Simulation summary

Ba1 Ga2 Se2 Te2 (space group Cccm) / PBEsol / volume of the unit cell: 879.3 Å³ / number of formula units Z: 4
ZnCoO2 (space group R-3m) / r²SCAN+U / volume of the unit cell (hexagonal axes, Z = 3): 116.6 Å³ / volume per atom: 9.720 Å³
lithium vanadium oxide Li3V2O5 (space group P-1) / r²SCAN+U / unit cell volume: 172.0 Å³ / number of atoms in the cell: 20
zirconium palladium antimonide ZrPdSb (space group Pnma) / r2SCAN / unit cell volume (12 atoms): 236.6 Å³
Al2 As1 Sb1 (space group P3m1) / PBEsol / unit cell volume: 104.1 Å³ / number of formula units Z: 1
barium scandium oxide Ba2ScO4 (space group I4/mmm) / r²SCAN+SOC / volume of the unit cell: 231.1 Å³ / number of formula units Z: 2
Ba7 Cd2 Li2 O40 P12 (space group P-1) / r²SCAN+rVV10 / conventional cell volume (63 atoms): 866.7 Å³ / volume per atom: 13.76 Å³
FrAg4Br5 (space group Immm) / mBEEF / unit cell volume (Z = 2): 652.6 Å³
GaAl5As6 (space group P3m1) / PBE / cell volume V: 282.9 Å³ / number of atoms in the cell: 12 / volume per atom: 23.58 Å³
manganese iron zirconium nitride Mn3Fe3Zr2N2 (space group P-4m2) / LDA / unit-cell volume: 107.8 Å³ / number of atoms in the cell: 10
strontium copper scandium selenide SrCuScSe3 (space group Cmcm) / r2SCAN / cell volume (24 atoms): 545.8 Å³
KP2 (space group R-3m) / r2SCAN / cell volume (hexagonal axes, 27 atoms): 749.8 Å³
LiYPtSn intermetallic (space group F-43m) / PET-OMat-S+D3(BJ) (machine-learned potential) / volume of the unit cell (Z = 4): 292.4 Å³
cobalt zirconium silicide Co2ZrSi2 (space group I4/mmm) / r2SCAN / volume of the unit cell: 132.8 Å³ / number of atoms in the cell: 10
calcium cobalt iron oxide Ca6Co3FeO12 (space group C2) / r²SCAN+U / cell volume V (Z = 2): 492.8 Å³
strontium cobalt palladium oxide Sr2CoPdO4 (space group P4/mmm) / r²SCAN+U / unit cell volume: 110.1 Å³ / number of atoms in the cell: 8
BaAg2As2 (space group I4/mmm) / PET-OMat-S (machine-learned potential) / unit-cell volume: 241.2 Å³ / number of atoms in the cell: 10
C1 N2 O2 Sm2 (space group P-3m1) / r2SCAN / conventional cell volume (Z = 1): 105.1 Å³
thorium cobalt gallium germanide Th3Co2Ga4Ge3 (space group Cmmm) / r2SCAN / unit cell volume: 468.0 Å³ / number of formula units Z: 2
BaSbSe2F (space group P21/m) / r²SCAN+rVV10 / volume of the conventional unit cell (Z = 2): 261.9 Å³
bismuth titanium sulfide BiTiS2 (space group P3m1) / r²SCAN+rVV10 / unit cell volume: 84.24 Å³ / number of formula units Z: 1
WPt8 intermetallic (space group I4/mmm) / EAM (force field) / conventional cell volume (18 atoms): 276.2 Å³
Nb2W3 intermetallic (space group Fmmm) / PBE / unit-cell volume (20 atoms): 335.7 Å³
Cd2 Mg2 S3 Se1 (space group P3m1) / SevenNet-l3i5 (machine-learned potential) / cell volume: 204.3 Å³ / number of formula units Z: 1